DFT results

Compound & Symmetry & Theory & Result \\
\hline
SrRhCuSb2 & P4/nmm & r²SCAN & 4d orbital population per Rh atom (occupied states) 8.6; occupied Rh 4d band center relative to the Fermi level -2.65 eV; 3d orbital population per Cu atom (occupied states) 9.8; occupied Cu 3d band center relative to the Fermi level -2.94 eV; 5s orbital population per Sb atom (occupied states) 1.7; occupied Sb 5s band center relative to the Fermi level -9.81 eV \\
RbLi2YCl6 (rubidium lithium yttrium chloride) & R-3, rhombohedral & r²SCAN+rVV10 & 4p orbital population per Rb atom (occupied states) 6.0; barycentre of the filled part of the Rb 4p band referenced to the valence band edge E_v -8.30 eV; 4d orbital population per Y atom (occupied states) 1.6; 3p orbital population per Cl atom (occupied states) 5.6; barycentre of the filled part of the Cl 3p band referenced to the valence band edge E_v -1.02 eV \\
Ti-Ta-Pt compound Ti3Ta3Pt2 & R32, rhombohedral & r²SCAN & 3d orbital population per Ti atom (occupied states) 2.9; occupied Ti 3d band center relative to the Fermi level -1.59 eV; 5d orbital population per Ta atom (occupied states) 4.1; occupied Ta 5d band center relative to the Fermi level -2.12 eV; 5d orbital population per Pt atom (occupied states) 8.7; occupied Pt 5d band center relative to the Fermi level -4.39 eV \\
La2Al3Si4 (lanthanum aluminum silicide) & Cmce, orthorhombic & r²SCAN & 3p orbital population per Si atom (occupied states) 2.8; occupied Si 3p band center relative to the Fermi level -3.14 eV \\
Eu4Ge3Si & Pmm2 & r²SCAN & 4p orbital population per Ge atom (occupied states) 2.8; occupied Ge 4p band center relative to the Fermi level -2.33 eV; 3p orbital population per Si atom (occupied states) 2.8; occupied Si 3p band center relative to the Fermi level -2.31 eV \\
Mg14ZrMn & Amm2 & r²SCAN & 4d orbital population per Zr atom (occupied states) 3.9; occupied Zr 4d band center relative to the Fermi level -1.17 eV; 3d orbital population per Mn atom (occupied states) 5.5; occupied Mn 3d band center relative to the Fermi level -3.57 eV \\
Sr-Ga-Al compound SrGa3Al4 & P4/mmm, tetragonal & r²SCAN & 4s orbital population per Ga atom (occupied states) 1.0; occupied Ga 4s band center relative to the Fermi level -7.33 eV; 4p orbital population per Ga atom (occupied states) 2.6; occupied Ga 4p band center relative to the Fermi level -3.53 eV; 3p orbital population per Al atom (occupied states) 2.0; occupied Al 3p band center relative to the Fermi level -4.15 eV \\
C11H15N3O2 & C2/c, monoclinic & r²SCAN+rVV10 & 2p orbital population per N atom (occupied states) 3.2; barycentre of the filled part of the N 2p band referenced to the valence band edge E_v -4.32 eV \\
CaMnHf2N4 & Cmcm & r²SCAN & 3d orbital population per Mn atom (occupied states) 5.4; occupied Mn 3d band center relative to the Fermi level -2.88 eV; 5d orbital population per Hf atom (occupied states) 2.1; occupied Hf 5d band center relative to the Fermi level -4.27 eV; 2p orbital population per N atom (occupied states) 4.3; occupied N 2p band center relative to the Fermi level -3.98 eV \\
Sr-Ga compound Sr5Ga2 & Ibam, orthorhombic & r²SCAN & 4s orbital population per Ga atom (occupied states) 1.7; occupied Ga 4s band center relative to the Fermi level -5.47 eV; 4p orbital population per Ga atom (occupied states) 3.7; occupied Ga 4p band center relative to the Fermi level -0.82 eV \\
Ca2AgSi (calcium silver silicide) & P21/m, monoclinic & r²SCAN & 4d orbital population per Ag atom (occupied states) 9.9; occupied Ag 4d band center relative to the Fermi level -5.16 eV; 3p orbital population per Si atom (occupied states) 4.1; occupied Si 3p band center relative to the Fermi level -1.66 eV \\
YSiSe3 & P21/c, monoclinic & r²SCAN & 4d orbital population per Y atom (occupied states) 1.6; 3p orbital population per Si atom (occupied states) 2.4; 4p orbital population per Se atom (occupied states) 4.6; barycentre of the filled part of the Se 4p band referenced to the valence band edge E_v -2.41 eV \\